First-principles data

Crystal  Space group  Functional  Result
LaYAl$_2$O$_6$  Imm2  DFT (PBEsol)  cell volume 210.8 Å³; number of formula units Z 2
Ag$_3$In$_4$  Amm2  PET-MAD-S 1.6 (machine-learned potential)  cell volume 302.2 Å³; number of formula units Z 2
zirconium germanate  I4$_1$/amd  DFT (r2SCAN)  cell volume (24 atoms) 282.7 Å³
ScHfRuCu  F-43m  SOGGA  cell volume (Z = 4) 259.8 Å³; volume per atom 16.23 Å³
KLi$_2$F$_3$  Immm  DFT (r2SCAN)  cell volume 136.4 Å³; number of formula units Z 2; volume per atom 11.37 Å³
BaSrW$_2$O$_8$  I-4m2  r²SCAN-L  cell volume (24 atoms) 435.9 Å³; volume per atom 18.16 Å³
Co$_7$Sn  Fm-3m  OFR2  cell volume 369.2 Å³; number of formula units Z 4
NiAlSi  F-43m  DFT (r2SCAN)  cell volume (12 atoms) 164.5 Å³
MoRu$_5$Si$_4$  P4/mmm  hybrid DFT (HSE06)  cell volume 125.9 Å³; number of atoms in the cell 10
BaSr2AlO4F  I4/mcm  DFT (r2SCAN)  cell volume (36 atoms) 533.7 Å³
WSSe  P-6m2  PBE+D3(BJ)  cell volume (6 atoms) 111.5 Å³
LiBaPt  P4/nmm  r²SCAN+rVV10  cell volume (6 atoms) 144.4 Å³
TiRuNiAl  F-43m  DFT (r2SCAN)  cell volume (Z = 4) 211.6 Å³
Ta$_2$MoSi  P4$_2$/n  DFT (r2SCAN)  cell volume (Z = 8) 520.6 Å³; volume per atom 16.27 Å³
calcium tetraborate  P2$_1$/c  LAK  cell volume 954.2 Å³; number of atoms in the cell 96; volume per atom 9.940 Å³
Nb$_2$Rh$_2$GaBi  I-42d  r²SCAN+rVV10  cell volume (24 atoms) 455.7 Å³; volume per atom 18.99 Å³
Au$_2$Al$_2$SeS$_3$  Pm  rVV10  cell volume 189.5 Å³; number of formula units Z 1
LuScGaN$_3$  I4mm  DFT (PBEsol)  cell volume 136.9 Å³; number of atoms in the cell 12; volume per atom 11.41 Å³
ZrTi$_2$W  P4/mmm  DFT (r2SCAN)  cell volume 72.40 Å³; number of atoms in the cell 4
Sr6PdPt  P312  DFT (PBE)  cell volume (Z = 1) 351.6 Å³
Al$_3$BNP$_3$  Cm  PET-MAD-S 1.6 (machine-learned potential)  cell volume (Z = 2) 249.3 Å³
YBiCr$_2$O$_6$  R3  r²SCAN+U  cell volume (hexagonal axes, 30 atoms) 344.7 Å³
WB2  R-3m  PET-OMat-S (machine-learned potential)  cell volume (hexagonal axes, Z = 6) 166.1 Å³
HgCd$_3$S$_2$Te$_2$  P3m1  PET-OMat-S (machine-learned potential)  cell volume 500.6 Å³; number of formula units Z 2
TiNiGeV  Pmn21  optB88-vdW  cell volume (Z = 2) 111.1 Å³; volume per atom 13.89 Å³
HfMo2  Fd-3m  MACE-MPA-0 (machine-learned potential)  cell volume 430.2 Å³; number of atoms in the cell 24; volume per atom 17.92 Å³
InGaAsSb  R3m  PET-OMat-S (machine-learned potential)  cell volume (hexagonal axes) 362.2 Å³; number of formula units Z 3
Zr$_3$MnOs$_2$  P4/mmm  DFT (r2SCAN)  cell volume 107.2 Å³; number of atoms in the cell 6
Sn$_3$CuAg$_2$  R-3c  SevenNet-l3i5 (machine-learned potential)  cell volume (hexagonal axes) 806.7 Å³; number of atoms in the cell 36
Zn$_2$SeTe  P3m1  SevenNet-0 (machine-learned potential)  cell volume 106.4 Å³; number of formula units Z 1
LiInO2  P-6m2  DFT (r2SCAN)  cell volume 49.24 Å³; number of atoms in the cell 4; volume per atom 12.31 Å³
BeZn3TeS3  R3m  DFT (PBEsol)  cell volume (hexagonal axes, Z = 3) 475.7 Å³